Calculated properties

When monoclinic AsCaP [C2, monoclinic] is calculated with r²SCAN, the stiffness coefficient c46 is -5.3 GPa.
We ran PET-OMat-S (machine-learned potential) on orthorhombic As2GeS2Te2 [Pmm2, orthorhombic] and found that its atomic volume is 26.0 Å³/atom.